Computed values

## Li<sub>3</sub>PtCu<sub>5</sub>Sn<sub>3</sub> (Cmc2<sub>1</sub>)
r²SCAN results
magnetic moment per formula unit: 0.00 μB

## VWSi<sub>2</sub> (Pm)
GGA-PBEsol results
magnetic moment: 0.00 μB/formula unit

## NiSi2Se5F (Cmmm)
r2SCAN+rVV10 results
net moment per formula unit: 0.00 μB

## WVSe<sub>4</sub> (P-6m2)
optB86b-vdW results
total magnetic moment: 0.84 μB per formula unit